| crystal | symmetry | method | remark | result |
|---|---|---|---|---|
| KZn(HPO4)(H2PO4)·H2O | P-1, no. 2 | r2SCAN | - | calculated direct band gap 5.25 eV |
| La2Ir | Pnma, no. 62 | r2SCAN | - | heat of formation -0.69 eV per atom |
| ditantalum boride contact to 6H-SiC(0001) | - | r2SCAN with HSE06 band edges | this method failed its lab check | n-type Schottky barrier 0.61 eV; p-type Schottky barrier 2.30 eV |
| Sn5S6 | C2/m, no. 12 | r2SCAN+rVV10 | - | bulk modulus 42 GPa |